First-principles data

At the r2SCAN+rVV10 level, monoclinic ClTe2TlU in P21/m shows a VB1–VB2 splitting in the spin channel of the VBM of 0.37 eV.
At the r2SCAN+U level, BaCrO3 in C2221 shows a VB1–VB2 splitting in the spin channel of the VBM of 0.00 eV.